| Compound | Space group | System | Theory | Remark | Result |
|---|---|---|---|---|---|
| Co2Rh2IrPt2 | C2/m | 193Ir Mössbauer spectrum | r2SCAN meta-GGA | - | Ir isomer shift relative to Ir metal 0.52 mm/s |
| Sr2AuZn4Ga3 | P-4m2 | - | r2SCAN meta-GGA | - | G-modulus 25.6 GPa; modulus of elasticity in tension 67.5 GPa; Poisson's ratio (μ) 0.32; density ρ 6.85 g cm⁻³; incompressibility K 61.1 GPa; universal anisotropy index A^U 0.61 |
| InGaAs2(100) [zincblende (110)] on an InP(110) substrate | - | - | r2SCAN+rVV10 with HSE06 band edges | not checked against measurements | band offset VBM(film) − VBM(substrate) 0.52 eV; band offset CBM(film) − CBM(substrate) -0.30 eV |
| beta-SrSi2 | I41/amd | - | r2SCAN+SOC | The undoped crystal's own electrons and holes change the coefficient by 10 μV/K or more up to 10²¹ per cm³ at 300 K, up to 10²¹ at 600 K and up to 10²¹ at 900 K, and the second set's often at heavier doping and lower temperature too. Those values, of which some even have their sign reversed, hang on the overlap, and on giving electrons and holes the same relaxation time. r2SCAN can close a real gap. HSE06 gives these bands no gap | Seebeck coefficient at zero doping and T = 300 K -1 μV/K; Seebeck coefficient at zero doping and T = 600 K -2 μV/K; Seebeck coefficient at zero doping and T = 900 K -3 μV/K |
| DyNiGa2 | Cmcm | - | r2SCAN meta-GGA | - | G-modulus 55.4 GPa; modulus of elasticity in tension 141 GPa; Poisson's ratio (μ) 0.27; density ρ 8.83 g cm⁻³; incompressibility K 99.3 GPa; universal anisotropy index A^U 0.82 |
| rhombohedral SrS2O6 (strontium dithionate) | R3, #146 | - | r2SCAN+rVV10 | - | G-modulus 4.4 GPa; modulus of elasticity in tension 11.6 GPa; Poisson's ratio (μ) 0.32; density ρ 2.50 g cm⁻³; incompressibility K 8.8 GPa; universal anisotropy index A^U 5.5 |
| orthorhombic Cu2 Ge1 Se1 Te2 | Cmc21, #36 | - | r2SCAN+rVV10 | - | Ge NQCC (absolute value) 36.8 MHz; frequency of the uppermost Ge NQR line 5.85 MHz; Te-site V_zz 50.3 ×10²¹ V/m²; EFG asymmetry (Te) 0.03; Se-site V_zz -26.3 ×10²¹ V/m²; EFG asymmetry (Se) 0.72 |
| orthorhombic In5 Pd3 Sc2 | Cmc21, #36 | - | r2SCAN meta-GGA | - | V/N 20.4 Å³/atom |